Simulation summary

formula & symmetry & system & functional & remark & result \\
\hline
ordered Cd$_{0.8}$Hg$_{0.2}$S & Imm2 & - & PET-MAD-S 1.6 (machine-learned potential) & - & G$_{H}$ 13.73 GPa; VRH-averaged elastic modulus E 38.23 GPa; ν$_{VRH}$ 0.392; longitudinal wave speed c$_{L}$ in a polycrystal 3.835 km/s; polycrystalline shear wave velocity 1.614 km/s; Debye temperature from elastic wave velocities 184.5 K \\
Cu$_{37}$Ga$_{9}$Si$_{6}$ & P3 & - & DFT (r2SCAN) & - & intermediate principal plasma energy normalized to the largest 1; planar-surface α$_{s}$ 32 %; visible light transmittance of a film 10 nm thick 23 %; −Re(ε)/Im(ε) at a wavelength of 633 nm 0.48; R(633 nm) 65 %; difference in reflectivity between polarization directions at a wavelength of 633 nm 8 points \\
Ti$_{3}$TaNi$_{2}$ & P4/mmm & - & DFT (r2SCAN) & - & imaginary part of the interband dielectric function at 3 eV 18; imaginary part of the interband dielectric function at 5 eV 12 \\
ordered PdSn$_{0.75}$Ge$_{0.25}$ & Pm & - & DFT (r2SCAN) & - & σ$_{abs}$/V for a small spherical nanoparticle in water at λ = 400–700 nm 15 μm²/μm³; σ$_{abs}$/V for a small spherical nanoparticle in water at λ = 700–1350 nm 4.9 μm²/μm³ \\
WPd$_{2}$ & Immm & +3% isotropic strain within the (001) plane & DFT (r2SCAN) & - & lowest Γ-point phonon frequency excluding acoustic modes (imaginary reported as negative) 96.23 cm-1 \\
Cu$_{2}$CdSiSe$_{4}$(010) [Pmn2$_{1}$] covered by dinickel silicide (100) [Pnma] & - & - & r²SCAN+rVV10 & this method failed a lab check: work of separation & work of separation W$_{sep}$ 1.66 J m-2 \\
Mo$_{0.75}$W$_{0.25}$Se$_{2}$/MoSTe van der Waals heterostructure & - & - & r²SCAN+rVV10 with HSE06 band edges & this method failed a lab check: barrier for holes & valence band step from the top layer to the bottom layer 0.691 eV \\
GdUH$_{2}$I$_{4}$ & P-6m2 & temperature: 600 K & r²SCAN+rVV10 & - & median group velocity of heat-carrying phonons along the direction of lowest thermal conductivity 1.3 km/s; median phonon scattering time for heat-carrying modes in the direction of poorest heat conduction 41 ps \\
Ni$_{2}$GaGe & P6$_{3}$/mmc & - & DFT-LDA & - & electronic density of states near the Fermi level (within about 0.2 eV) 0.312 states/eV per atom \\
AgCd$_{2}$GaSe$_{4}$ & Cm & (010)-oriented surface, 10.4-Å-thick slab & hybrid DFT (HSE06) & - & mean nearest-neighbour (NN) spacing 2.490 angstrom; film thickness t from the outermost nuclear positions 9.275 angstrom; shortest interatomic distance 2.318 angstrom \\
Co3AgCu2Au2 & R3m & - & hybrid DFT (HSE06) & doubtful: it includes the strain energy of another functional's geometry & formation energy per atom 0.03 eV per atom \\
PbZrO$_{4}$ & I4$_{1}$md & electron carriers & HSE06 + spin-orbit coupling & - & thermopower S with 1e+18 carriers/cm³ at room temperature -341 uV/K; thermopower S with 1e+19 carriers/cm³ at room temperature -158 uV/K; thermopower S with 1e+20 carriers/cm³ at room temperature -44 uV/K \\
MoSn2 & I4/mcm & Cd substituting for Sn, 1 in 16 & AM05 & doubtful: it includes the strain energy of another functional's geometry & substitution energy E$_{sub}$ 1.09 eV \\
Ti$_{2}$NiAu & P4mm & -2.4% isotropic strain within the (100) plane & DFT (r2SCAN) & without LO-TO splitting & maximum zone-center phonon frequency (no LO-TO splitting) 308 cm-1 \\
KCu$_{4}$Bi$_{3}$ & P4/mmm & - & DFT (PBEsol) & - & bulk modulus 45 GPa \\
Mo2Ru5SiB2 & P4/mbm & - & DFT (r2SCAN) & - & avg. Bader vol. (Mo) 13.1 Å^3; avg. Bader vol. (Ru) 14.3 Å^3; avg. Bader vol. (Si) 9.7 Å^3; avg. Bader vol. (B) 6.8 Å^3 \\